Calculated properties

[hybrid DFT (HSE06)] melt-quenched amorphous ZrAlO (atomic ratio Zr:Al:O = 18.2:18.2:63.6), C_{i} (remark: this method missed its lab check; a learned potential made the glass; only 2 of 6 sites gave a value): standard deviation of the site distribution of vertical levels for the +2 to +1 transition, referenced to the valence band top = 0.04 eV
[hybrid DFT (HSE06)] melt-quenched amorphous AlHfO (atomic ratio Al:Hf:O = 25:12.5:62.5), Co_{i} (remark: this method missed its lab check; a learned potential made the glass; often inside a band): standard deviation of the site distribution of vertical levels for the +2 to +3 transition, referenced to the valence band top = 0.25 eV